Simulation summary

GeRuV (P-3m1) by r2SCAN -> E_form -0.3 eV per atom
Al6GaRu5 (Immm) by r2SCAN -> elastic constant C44 134 GPa, elastic constant C55 106 GPa, elastic constant C66 104 GPa
alpha-quartz SiO2 (P3221), C on O's site next to F on O's site by HSE06 (remark: C_O–F_O(-1) has rearranged away from the named sites) -> binding energy E_b for C_{O}[0] + F_{O}[1-] → (C_{O}–F_{O})[1-] (positive means attraction) 5.04 eV
GeLa4Mg3 (P4/mmm) by PET-MAD-S 1.6 (machine-learned potential) -> volume 30 Å^3/atom
As4CdIn6Se4 (F-43m) by r²SCAN+rVV10 -> magnetization M 0.0 Bohr magnetons per atom
CMgN2 (P6_3/mmc), substitutional aluminum on the magnesium site by r²SCAN with HSE06 band edges (remark: further charges may be stable) -> unpaired-electron count n_unp at a net charge of +1 0.00, unpaired-electron count n_unp at a net charge of 0 1, unpaired-electron count n_unp at a net charge of -1 0.00
GaRuY3 (Fmmm) by r2SCAN -> imaginary part of the dielectric constant due to interband transitions at 3 eV 16, imaginary part of the dielectric constant due to interband transitions at 5 eV 8.1
amorphous TiO2, Ba on Ti's site, mean over sites by r2SCAN (remark: the same calculation in HSE06 failed its lab check; a learned potential made the glass) -> acceptor ionization energy (0/1-) 1.65 eV, E(1-/2-) - E_VBM 0.51 eV, E(0/2-) - E_VBM 1.08 eV
AsCuMg (P4/nmm) by r²SCAN with spin–orbit coupling (remark: The undoped crystal's own electrons and holes change the coefficient by 10 μV/K or more up to 10¹⁹ per cm³ at 300 K, up to 10²⁰ at 600 K and up to 10²⁰ at 900 K, and the second set's often at heavier doping and lower temperature too. Those values hang on the gap, and on giving electrons and holes the same relaxation time. r2SCAN usually makes a gap too narrow. HSE06 gives these bands a gap of 0.16 eV) -> 300 K conductivity-to-relaxation-time ratio (undoped) 0.48 ×10¹⁸ per Ω m s, 600 K conductivity-to-relaxation-time ratio (undoped) 3.2 ×10¹⁸ per Ω m s, 900 K conductivity-to-relaxation-time ratio (undoped) 7.7 ×10¹⁸ per Ω m s
RuSi2 (Cmce), n-type carriers by r²SCAN with spin–orbit coupling (remark: The undoped crystal's own electrons and holes change the coefficient by 10 μV/K or more up to 10¹⁸ per cm³ at 600 K and up to 10¹⁹ at 900 K, and the second set's often at heavier doping and lower temperature too. Those values, of which some even have their sign reversed, hang on the gap, and on giving electrons and holes the same relaxation time. HSE06 gives these bands a gap of 1.13 eV) -> Seebeck coefficient (1e+18 cm⁻³ doping, 900 K) 200 μV/K, Seebeck coefficient (1e+19 cm⁻³ doping, 900 K) -545 μV/K, Seebeck coefficient (1e+20 cm⁻³ doping, 900 K) -421 μV/K, Seebeck coefficient (1e+21 cm⁻³ doping, 900 K) -229 μV/K
AlCaSi2 (P-3m1) by r2SCAN -> Si–Si nearest-neighbor distance 2.46 angstrom, shortest Al–Si bond length 2.47 angstrom, shortest Ca–Si bond length 3.01 angstrom
In2Sn3Sr2 (C2/m) by PBEsol -> volume 29 Å^3/atom
AgMg4Rh2 (R-3m) by r2SCAN -> G 33.9 GPa, modulus of elasticity 89.4 GPa, Poisson's ratio 0.32, mass density 5.60 g/cc, bulk modulus B 80.6 GPa, universal anisotropic index 0.11
S2Zr (C2/m) by r²SCAN shifted to the HSE06 gap -> n_∞ 2.97, electronic part of the relative permittivity (ε_el) 8.82, real refractive index (589 nm) 3.72, birefringence in the long-wavelength limit 0.269, Δn at 589 nm 0.397, lowest photon energy with direct absorption coefficient α_dir ≥ 1 μm⁻¹ 2.01 eV [experiment: S2Zr (P-3m1): refractive index = 1.74 (along c), electronic permittivity = 9.23 (in the basal plane, infrared reflectivity)]
non-crystalline Al2O3-MgO-HfO2-Y2O3 (molar ratio 28.8:32.9:30.1:8.2) by r²SCAN+rVV10 (remark: a learned potential made the glass) -> harmonic c_V at 100 K 0.170 J/(g K), harmonic c_V at 150 K 0.277 J/(g K), harmonic c_V at 200 K 0.365 J/(g K), harmonic c_V at 250 K 0.434 J/(g K), harmonic c_V at 300 K 0.486 J/(g K), harmonic c_V at 400 K 0.554 J/(g K)
MoV4W4 (I4/mmm) by r2SCAN -> reflectivity at 450 nm 56 %, reflectivity at 550 nm 56 %, reflectivity at 633 nm 59 %, reflectivity at 650 nm 60 %
CsO8S2V (P-3) by HSE06 -> size of the largest magnetic moment inside any vanadium atomic sphere 1.58 μB
Sr3MgZn2 (P4/mmm) by r2SCAN -> G 16.4 GPa, modulus of elasticity 40.3 GPa, Poisson's ratio 0.23, mass density 3.65 g/cc, bulk modulus B 24.8 GPa, universal anisotropic index 0.53
R-3m PtCoO2(0001) on Cmcm NaAlF4(010) by r²SCAN+rVV10 (remark: this method failed a lab check: work of separation) -> ideal work of separation 0.469 J/m2
Au3Ca2Ga4Sb (P-4m2) by r2SCAN -> mass density 8.40 g/cc
Au3K5O2Rb2 (I4/mmm) by r2SCAN -> energy above hull (E_hull) 15 meV per atom, cohesive energy of the solid 2.54 eV per atom, mass density 4.35 g/cc, DFT+SOC formation energy -0.700 eV per atom
PbCO2Cl (C2/m), (110) surface, 4.1 Å film by r2SCAN -> specific surface energy 0.2 J/m2
Pd2Ti (I4/mmm), +2% strain applied along the [100] axis by PBEsol -> lowest ω_opt(Γ) (< 0 if imaginary) 139.3 1/cm
half-Heusler AuMgSn by PBEsol with spin–orbit coupling -> T_c assuming an effective Coulomb repulsion μ* of 0.10 0.00 K, T_c assuming an effective Coulomb repulsion μ* of 0.16 0.00 K